Calculated properties

vdW-DF3-opt1 gives Mg2Sb2S4BrCl (Cm, No. 8) a cell volume of 447.8 Å³, a number of atoms in the cell of 20 and a volume per atom of 22.39 Å³.
PET-OMAD-S (machine-learned potential) predicts that TaWMo10 (I4/mmm) has a unit cell volume of 372.5 Å³ and a number of atoms in the cell of 24.